First-principles data

With r2SCAN, we obtain for the (123) surface plane of Mg5In6Sn (Immm) (Mg5In6Sn-terminated, with Mg5In6Sn beneath) a surface energy σ of 0.47 J/m^2.
With r2SCAN, we obtain for Nb2IrSi2 (C2/m) a bulk modulus of 225 GPa.
Calculations on O on the Bi site (O_{Bi}) in ZrCoBi (F-43m) (optimal growth conditions for forming the defect) with r2SCAN with HSE06 band edges yield an E_form (E_F at midgap) of 5.71 eV.
Calculations on Ag2AuAlF6 (C2/m) with HSE06 yield an ε_∞ of 3.24, an optical refractive index of 1.80, a n_max − n_min of 0.291, an electronic zero-frequency reflectivity R(0) of 0.082 and an α_el of 13.8 Å³ per formula unit.
Calculations on In2Se (indium(I) selenide) (C2/m) with r2SCAN+rVV10 yield a reflectance at 450 nm of 58 %, a reflectance at 550 nm of 55 %, a reflectance at 633 nm of 50 % and a reflectance at 650 nm of 50 %.
Calculations on LaOBr on HfSe2 with r2SCAN+rVV10 with HSE06 band edges (remark: this method failed a lab check: barrier for holes) yield a valence band offset ΔE_v (positive if lower in LaOBr) of 2.02 eV.
With r2SCAN, we obtain for the (211) surface plane of LaPd2O4 (I4_1/a) (Pd-terminated, with O beneath) an electron work function of 4.41 eV.
With r2SCAN, we obtain for Li2CuCl3 (Imm2) an effective mass of electrons of 0.46 m_0.